compound & space group & theory & remark & result \\
\hline
tetragonal La$_2$AsTe & P4/mmm & r2SCAN+SOC & - & volume of the conventional unit cell 127.8 Å³; number of formula units Z 1 \\
monoclinic LiAuRb$_2$Se$_2$ & C2/m & PET-OMAD-S (machine-learned potential) & - & volume of the conventional unit cell (12 atoms) 408.6 Å³; volume per atom 34.05 Å³ \\
rhombohedral CsSbS$_2$ & R$\bar{3}$m & r2SCAN & - & volume of the conventional unit cell (hexagonal axes) 352.3 Å³; number of formula units Z 3; volume per atom 29.36 Å³ \\
cubic GaSc$_3$N & Pm$\bar{3}$m & vdW-DF2 & - & volume of the conventional unit cell (Z = 1) 88.05 Å³ \\
cubic calcium metatantalate & Pm$\bar{3}$ & r2SCANh & - & volume of the conventional unit cell 468.4 Å³; number of atoms in the cell 36 \\
monoclinic CoHfSiGe & Pm & MACE-MPA-0 (machine-learned potential) & - & volume of the conventional unit cell (8 atoms) 126.6 Å³ \\
Cs6OSe2 & P-3m1 & r2SCAN+D3(BJ) & - & volume of the conventional unit cell 339.2 Å³; number of formula units Z 1 \\
trigonal Cd$_2$SnPb$_3$S$_6$ & P$\bar{3}$m1 & PBEsol & - & volume of the conventional unit cell (24 atoms) 558.8 Å³; volume per atom 23.28 Å³ \\
MgV2O5 & Cmcm & r2SCAN+U & - & volume of the conventional unit cell (32 atoms) 404.2 Å³ \\
orthorhombic CdZnLi$_2$Rb$_2$Se$_4$ & C222 & r2SCAN & - & volume of the conventional unit cell 514.9 Å³; number of formula units Z 2 \\
tetragonal Al$_5$Cu$_3$Pt$_2$ & P4/mmm & EAM (force field) & doubtful: it relaxed to a cell whose proportions differ from the given one's by over 8% & volume of the conventional unit cell (10 atoms) 147.3 Å³; volume per atom 14.73 Å³ \\
tetragonal Mg$_3$H$_2$Cl$_4$ & I4/mmm & MACE-MPA-0 (machine-learned potential) & - & volume of the conventional unit cell (Z = 2) 402.3 Å³ \\
monoclinic ZrHfPbBaO$_6$ & Cm & PBEsol & - & volume of the conventional unit cell (20 atoms) 287.0 Å³ \\
orthorhombic Zr$_3$HfN$_2$ & Amm2 & MACE-MPA-0 (machine-learned potential) & - & volume of the conventional unit cell 192.8 Å³; number of atoms in the cell 12 \\
tetragonal La$_5$As$_4$Bi & I4/mmm & PBEsol & - & volume of the conventional unit cell (20 atoms) 597.3 Å³ \\
trigonal Cd$_6$S$_2$SeTe$_3$ & P3m1 & HSE06 & - & volume of the conventional unit cell (12 atoms) 370.1 Å³ \\
orthorhombic Ti$_2$GaTlS$_6$ & Pmm2 & PET-OMat-S (machine-learned potential) & doubtful: it relaxed to a cell whose proportions differ from the given one's by over 8% & volume of the conventional unit cell 276.4 Å³; number of atoms in the cell 10 \\
orthorhombic Hf$_{15}$SbN$_8$ & Imm2 & r2SCAN & - & volume of the conventional unit cell (Z = 2) 747.8 Å³ \\
monoclinic CaTe$_3$O$_8$ & C2/c & r2SCAN & - & volume of the conventional unit cell 647.0 Å³; number of atoms in the cell 48 \\
hexagonal Ga$_2$Pd$_3$La & P6/mmm & r2SCAN & - & volume of the conventional unit cell (6 atoms) 109.7 Å³ \\
monoclinic Pt$_3$Pd$_5$GeSi$_7$ & Pm & PET-MAD-S 1.6 (machine-learned potential) & - & volume of the conventional unit cell (Z = 1) 240.7 Å³; volume per atom 15.04 Å³ \\
cubic Fe$_2$NbSi & Fm$\bar{3}$m & vdW-DF2 & - & volume of the conventional unit cell 210.5 Å³; number of atoms in the cell 16 \\
tetragonal ZnMg$_3$O$_4$ & P4/mmm & MACE-MPA-0 (machine-learned potential) & - & volume of the conventional unit cell 78.38 Å³; number of atoms in the cell 8 \\
orthorhombic lutetium chromite & - & PET-OMat-S (machine-learned potential) & not the ground state & volume of the conventional unit cell (Z = 4) 219.1 Å³; volume per atom 10.95 Å³ \\